DFT results

Formula, Symmetry, Theory, Hole self-trapping energy [eV], Depth of the self-trapped hole's level [eV]
ordered Hf0.5Ti0.5O2, P2/c, r2SCAN meta-GGA, 0.52, 1.69